DFT results

Q: What does HSE06 with spin–orbit coupling give for holes in Zn2Sn2SbP3 (C2)?
A: The peak τ-scaled power factor σS²/τ at 300 K is 7.6 ×10¹⁰ W/(m K² s), the peak τ-scaled power factor σS²/τ at 600 K is 28 ×10¹⁰ W/(m K² s) and the peak τ-scaled power factor σS²/τ at 900 K is 55 ×10¹⁰ W/(m K² s).

Task: estimate the HSE06 with spin–orbit coupling result for electron transport in Li₈SiO₆ (octalithium silicate) (P6₃cm, #185).
Answer: peak τ-scaled power factor σS²/τ at 900 K 17 ×10¹⁰ W/(m K² s)

Q: What does r2SCAN with spin–orbit coupling give for electrons in Mg3WO6 (P21/c)?
A: The peak τ-scaled power factor σS²/τ at 300 K is 11 ×10¹⁰ W/(m K² s), the peak τ-scaled power factor σS²/τ at 600 K is 17 ×10¹⁰ W/(m K² s) and the peak τ-scaled power factor σS²/τ at 900 K is 17 ×10¹⁰ W/(m K² s).

Task: estimate the HSE06 with spin–orbit coupling result for holes in tetragonal KN3 (I4/mcm).
Answer: peak τ-scaled power factor σS²/τ at 300 K 9.2 ×10¹⁰ W/(m K² s), peak τ-scaled power factor σS²/τ at 600 K 24 ×10¹⁰ W/(m K² s) and peak τ-scaled power factor σS²/τ at 900 K 33 ×10¹⁰ W/(m K² s)

Q: What does HSE06 with spin–orbit coupling give for electron transport in PtK₃H₅ (P4/mbm, #127)?
A: The peak τ-scaled power factor σS²/τ at 300 K is 18 ×10¹⁰ W/(m K² s), the peak τ-scaled power factor σS²/τ at 600 K is 31 ×10¹⁰ W/(m K² s) and the peak τ-scaled power factor σS²/τ at 900 K is 36 ×10¹⁰ W/(m K² s).

Q: What does HSE06 with spin–orbit coupling give for electron transport in Au₂CaO₄ (I4₁/a, #88)?
A: The peak τ-scaled power factor σS²/τ at 300 K is 6.9 ×10¹⁰ W/(m K² s), the peak τ-scaled power factor σS²/τ at 600 K is 15 ×10¹⁰ W/(m K² s) and the peak τ-scaled power factor σS²/τ at 900 K is 20 ×10¹⁰ W/(m K² s).

Task: estimate the HSE06 with spin–orbit coupling result for electron transport in TaCuS₃ (Pnma, #62).
Answer: peak τ-scaled power factor σS²/τ at 300 K 13 ×10¹⁰ W/(m K² s), peak τ-scaled power factor σS²/τ at 600 K 24 ×10¹⁰ W/(m K² s) and peak τ-scaled power factor σS²/τ at 900 K 36 ×10¹⁰ W/(m K² s)

Task: estimate the r2SCAN with spin–orbit coupling result for holes in Mg2TiTa2N6 (C2/m) (remark: The undoped crystal's own electrons and holes change the coefficient by 10 μV/K or more up to 10¹⁸ per cm³ at 900 K, and the second set's often at heavier doping and lower temperature too. Those values hang on the gap, and on giving electrons and holes the same relaxation time. r2SCAN usually makes a gap too narrow. HSE06 gives these bands a gap of 1.65 eV).
Answer: (PF/τ)_max (300 K, abs(S) ≥ 100 μV/K) 18 ×10¹⁰ W/(m K² s)

Task: estimate the r2SCAN with spin–orbit coupling result for holes in AgCuHgSiS4 (I-4) (remark: The undoped crystal's own electrons and holes change the coefficient by 10 μV/K or more up to 10¹⁸ per cm³ at 600 K and up to 10¹⁹ at 900 K, and the second set's often at heavier doping and lower temperature too. Those values, of which some even have their sign reversed, hang on the gap, and on giving electrons and holes the same relaxation time. r2SCAN usually makes a gap too narrow. HSE06 gives these bands a gap of 1.45 eV).
Answer: peak τ-scaled power factor σS²/τ at 300 K 28 ×10¹⁰ W/(m K² s), peak τ-scaled power factor σS²/τ at 600 K 53 ×10¹⁰ W/(m K² s) and peak τ-scaled power factor σS²/τ at 900 K 60 ×10¹⁰ W/(m K² s)

Task: estimate the r2SCAN with spin–orbit coupling result for electron transport in AgLaSrSe₂S (Cmcm, #63).
Answer: peak τ-scaled power factor σS²/τ at 300 K 4.2 ×10¹⁰ W/(m K² s), peak τ-scaled power factor σS²/τ at 600 K 12 ×10¹⁰ W/(m K² s) and peak τ-scaled power factor σS²/τ at 900 K 21 ×10¹⁰ W/(m K² s)

Q: What does r2SCAN with spin–orbit coupling give for valence-band holes in stannite CdAg₂GeSe₄ (remark: The undoped crystal's own electrons and holes change the coefficient by 10 μV/K or more up to 10¹⁹ per cm³ at 600 K and up to 10²⁰ at 900 K, and the second set's often at heavier doping and lower temperature too. Those values, of which some even have their sign reversed, hang on the gap, and on giving electrons and holes the same relaxation time. r2SCAN usually makes a gap too narrow. HSE06 gives these bands a gap of 0.81 eV)?
A: The (PF/τ)_max (300 K, abs(S) ≥ 100 μV/K) is 13 ×10¹⁰ W/(m K² s).

Task: estimate the HSE06 with spin–orbit coupling result for electron transport in Ag₂TeS (Cmc2₁, #36).
Answer: (PF/τ)_max (900 K, abs(S) ≥ 100 μV/K) 35 ×10¹⁰ W/(m K² s)

Q: What does r2SCAN with spin–orbit coupling give for valence-band holes in nalipoite (Li₂NaPO₄) (remark: The holes are so heavy that they may hop rather than move in bands, which the calculation assumes)?
A: The peak τ-scaled power factor σS²/τ at 300 K is 14 ×10¹⁰ W/(m K² s) and the peak τ-scaled power factor σS²/τ at 600 K is 15 ×10¹⁰ W/(m K² s).

Q: What does HSE06 with spin–orbit coupling give for valence-band holes in pyrite-type palladium diarsenide?
A: The peak τ-scaled power factor σS²/τ at 300 K is 14 ×10¹⁰ W/(m K² s), the peak τ-scaled power factor σS²/τ at 600 K is 47 ×10¹⁰ W/(m K² s) and the peak τ-scaled power factor σS²/τ at 900 K is 69 ×10¹⁰ W/(m K² s).

Q: What does r2SCAN with spin–orbit coupling give for electron transport in Ga₃Rh (P4₂/mnm, #136) (remark: The undoped crystal's own electrons and holes change the coefficient by 10 μV/K or more up to 10²¹ per cm³ at 300 K, up to 10²¹ at 600 K and up to 10²¹ at 900 K, and the second set's often at heavier doping and lower temperature too. Those values, of which some even have their sign reversed, hang on the overlap, and on giving electrons and holes the same relaxation time. HSE06 gives these bands no gap)?
A: The peak τ-scaled power factor σS²/τ at 300 K is 2.0 ×10¹⁰ W/(m K² s), the peak τ-scaled power factor σS²/τ at 600 K is 5.7 ×10¹⁰ W/(m K² s) and the peak τ-scaled power factor σS²/τ at 900 K is 10 ×10¹⁰ W/(m K² s).

Q: What does r2SCAN with spin–orbit coupling give for valence-band holes in SrTe₂ (I4/mcm, #140) (remark: The undoped crystal's own electrons and holes change the coefficient by 10 μV/K or more up to 10¹⁸ per cm³ at 600 K and up to 10¹⁹ at 900 K, and the second set's often at heavier doping and lower temperature too. Those values, of which some even have their sign reversed, hang on the gap, and on giving electrons and holes the same relaxation time. r2SCAN usually makes a gap too narrow. HSE06 gives these bands a gap of 0.84 eV)?
A: The peak τ-scaled power factor σS²/τ at 300 K is 3.6 ×10¹⁰ W/(m K² s), the peak τ-scaled power factor σS²/τ at 600 K is 10 ×10¹⁰ W/(m K² s) and the peak τ-scaled power factor σS²/τ at 900 K is 19 ×10¹⁰ W/(m K² s).

Task: estimate the r2SCAN with spin–orbit coupling result for electron transport in Sc₂Ba₃O₅F₂ (I4/mmm, #139).
Answer: peak τ-scaled power factor σS²/τ at 300 K 12 ×10¹⁰ W/(m K² s), peak τ-scaled power factor σS²/τ at 600 K 33 ×10¹⁰ W/(m K² s) and peak τ-scaled power factor σS²/τ at 900 K 55 ×10¹⁰ W/(m K² s)

Task: estimate the HSE06 with spin–orbit coupling result for valence-band holes in pyrite-type platinum diantimonide (Pa-3, #205).
Answer: peak τ-scaled power factor σS²/τ at 300 K 34 ×10¹⁰ W/(m K² s), peak τ-scaled power factor σS²/τ at 600 K 83 ×10¹⁰ W/(m K² s) and peak τ-scaled power factor σS²/τ at 900 K 110 ×10¹⁰ W/(m K² s)

Q: What does r2SCAN with spin–orbit coupling give for holes in AgP2 (P21/c) (remark: The undoped crystal's own electrons and holes change the coefficient by 10 μV/K or more up to 10¹⁸ per cm³ at 900 K, and the second set's often at heavier doping and lower temperature too. Those values hang on the gap, and on giving electrons and holes the same relaxation time. r2SCAN usually makes a gap too narrow. HSE06 gives these bands a gap of 1.23 eV)?
A: The peak τ-scaled power factor σS²/τ at 300 K is 9.4 ×10¹⁰ W/(m K² s), the peak τ-scaled power factor σS²/τ at 600 K is 29 ×10¹⁰ W/(m K² s) and the peak τ-scaled power factor σS²/τ at 900 K is 49 ×10¹⁰ W/(m K² s).

Task: estimate the HSE06 with spin–orbit coupling result for electron transport in CdS (cadmium sulphide) (R3m, #160).
Answer: peak τ-scaled power factor σS²/τ at 300 K 1.7 ×10¹⁰ W/(m K² s), peak τ-scaled power factor σS²/τ at 600 K 4.6 ×10¹⁰ W/(m K² s) and peak τ-scaled power factor σS²/τ at 900 K 8.3 ×10¹⁰ W/(m K² s)

Task: estimate the r2SCAN with spin–orbit coupling result for valence-band holes in double perovskite TaLa₂NaO₆.
Answer: peak τ-scaled power factor σS²/τ at 300 K 15 ×10¹⁰ W/(m K² s), peak τ-scaled power factor σS²/τ at 600 K 16 ×10¹⁰ W/(m K² s) and peak τ-scaled power factor σS²/τ at 900 K 15 ×10¹⁰ W/(m K² s)

Task: estimate the HSE06 with spin–orbit coupling result for valence-band holes in MoLuO₄Cl (P-1, #2).
Answer: peak τ-scaled power factor σS²/τ at 300 K 25 ×10¹⁰ W/(m K² s), peak τ-scaled power factor σS²/τ at 600 K 32 ×10¹⁰ W/(m K² s) and peak τ-scaled power factor σS²/τ at 900 K 35 ×10¹⁰ W/(m K² s)

Task: estimate the HSE06 result for valence-band holes in Bi₂PrO₄Br (P4/mmm, #123).
Answer: (PF/τ)_max (300 K, abs(S) ≥ 100 μV/K) 10 ×10¹⁰ W/(m K² s)

Task: estimate the r2SCAN with spin–orbit coupling result for holes in YMoN3 (C2/c).
Answer: peak τ-scaled power factor σS²/τ at 300 K 5.2 ×10¹⁰ W/(m K² s), peak τ-scaled power factor σS²/τ at 600 K 14 ×10¹⁰ W/(m K² s) and peak τ-scaled power factor σS²/τ at 900 K 23 ×10¹⁰ W/(m K² s)